DFT results

When NaRuF6 (R-3, rhombohedral) (+1% biaxial strain in the (0001) plane, other dimensions held) is calculated with r2SCAN, the lowest optical phonon at the zone centre (negative if imaginary) is 77.09 cm⁻¹.
When LaPdGe2Si (I4mm, tetragonal) is calculated with MACE-MPA-0 (machine-learned potential), the lowest optical phonon at the zone centre (negative if imaginary) is 86.68 cm⁻¹.
When Pt3Au2 (P-3m1, trigonal) (+2% biaxial strain in the (11-20) plane) is calculated with PBEsol, the lowest optical phonon at the zone centre (negative if imaginary) is 19.92 cm⁻¹.
When GeH3BrClF (Pnma, orthorhombic) is calculated with r²SCAN+D3(BJ), the lowest optical phonon at the zone centre (negative if imaginary) is 15.55 cm⁻¹.
We ran LDA on SrAg2S2 (P-3m1, trigonal) and found that its lowest optical phonon at the zone centre (negative if imaginary) is 66.48 cm⁻¹.
We ran PET-MAD-S 1.6 (machine-learned potential) on Mg3Pb4S7 (R-3m, rhombohedral) (+2.25% uniaxial strain along [0001], other dimensions held) and found that its lowest optical phonon at the zone centre (negative if imaginary) is 28.59 cm⁻¹.
We ran SG4 on VSb2 (I4/mcm, tetragonal) (-3% biaxial strain in the (110) plane) and found that its lowest optical phonon at the zone centre (negative if imaginary) is 114.1 cm⁻¹.
We ran GAM on K4Na2AsSb (P-6m2) and found that its lowest optical phonon at the zone centre (negative if imaginary) is 40.36 cm⁻¹.